Computed values

GdLuCu2Si2 [P-3m1], 1 + 1 superlattice by SOGGA => magnetic moment per atom 1.2 μB/atom
LiCu₂MnCl₆ [C2/c, #15] by r²SCAN+U => magnetic moment per atom 0.4 μB/atom
Li₃Sr₃La₅O₁₂ [Pm, #6] by HSE06 hybrid DFT => magnetic moment per atom 0.0 μB/atom
Sc₄Co₂RuGa [R-3m, #166] by r2SCAN meta-GGA => magnetic moment per atom 0.0 μB/atom
MnIrBr₆ [R-3, #148] by r2SCAN meta-GGA => magnetic moment per atom 0.0 μB/atom
V₅B₁₂ [R-3m, #166] by r2SCAN meta-GGA => magnetic moment per atom 0.0 μB/atom
Na₇Co₂O₆ [C2/c, #15] by rVV10 (remark: in its own antiferromagnetic order) => magnetic moment per atom 0.0 μB/atom
dimanganese nitride [Pnnm, #58] by DFT (PBEsol) => magnetic moment per atom 1.2 μB/atom
CsZnP [Cmce, #64] by r²SCAN+rVV10 => magnetic moment per atom 0.0 μB/atom
VBr2Cl [Ama2] by HSE12 => magnetic moment per atom 0.5 μB/atom
LiMn₃O₆ [C2/c, #15] by r2SCAN meta-GGA => magnetic moment per atom 0.0 μB/atom
scheelite-type barium molybdate(VI) [I4₁/a, #88] by vdW-DF-cx => magnetic moment per atom 0.0 μB/atom
CaCoOS [P6₃mc, #186] by r2SCAN meta-GGA => magnetic moment per atom 0.0 μB/atom
Mg3Mo7O24 [R3] by r²SCAN+U => magnetic moment per atom 0.0 μB/atom
Rh2NiSn [Fm-3m], (110) surface, 8.6 Å film by optPBE-vdW => magnetic moment per atom 0.3 μB/atom
EuIr₂Si₂ [I4/mmm, #139] by RPBE => magnetic moment per atom 1.4 μB/atom
Sc₈IrCu₂ [C2/m, #12] by r2SCAN meta-GGA => magnetic moment per atom 0.0 μB/atom
LiNdO₂ [P2₁/c, #14] by r²SCAN+rVV10 (remark: 4f moments left out) => magnetic moment per atom 0.0 μB/atom
Ti4Pt7Ge6 [Im-3m], at 2.5 GPa by LAK => magnetic moment per atom 0.4 μB/atom
Fe2InSe2 [I4/mmm] by revTPSS => magnetic moment per atom 1.1 μB/atom
ZrSi2N4 [R-3m] by r2SCAN meta-GGA => magnetic moment per atom 0.0 μB/atom
Ca3MgSb2N6 [C2/m] by r²SCAN+rVV10 => magnetic moment per atom 0.0 μB/atom
Hg₂CdSeS₂ [Imm2, #44] by r²SCAN+rVV10 => magnetic moment per atom 0.0 μB/atom
AuSc16Mo7O48 [Fmmm] by r2SCAN meta-GGA (remark: the magnetic order is undecided) => magnetic moment per atom 0.0 μB/atom